Calculated properties

tetragonal calcium tin phosphide Ca4SnP (P4/mmm, tetragonal) was studied in MS1, where its unit-cell volume (Z = 1) equals 189.6 Å³ and its volume per atom equals 31.60 Å³.
Within AM05, orthorhombic ordered Zn0.5Hg0.5Se (Cmmm, orthorhombic) is found to have a volume of the conventional unit cell of 435.3 Å³ and a number of atoms in the cell of 16.
orthorhombic thorium palladium silicide Th2PdSi3 (Fmmm, orthorhombic) was studied in r²SCAN, where its unit cell volume (Z = 8) equals 1003 Å³ and its volume per atom equals 20.90 Å³.
trigonal HfSi5C6 (P3m1, trigonal) was studied in r²SCAN, where its cell volume equals 134.3 Å³ and its number of atoms in the cell equals 12.